Simulation summary

DFT (r2SCAN) gives CdO4PbZn (space group No. 74) an EFG tensor eigenvalue Vzz for Pb of -20.8 ×10²¹ V/m², an EFG asymmetry parameter η at the Pb site of 0.45, an EFG tensor eigenvalue Vzz for Cd of -4.20 ×10²¹ V/m², an EFG asymmetry parameter η at the Cd site of 0.40, an EFG tensor eigenvalue Vzz for Zn of 1.37 ×10²¹ V/m² and an EFG asymmetry parameter η at the Zn site of 0.57.